Simulation summary

Cs2(O2)Br (C2/m) by DFT (r2SCAN) -> V_zz(O) -24.82 10²¹ V/m², asymmetry parameter of the electric field gradient at the oxygen site 0.86, ¹⁷O quadrupole coupling constant C_Q 15.37 MHz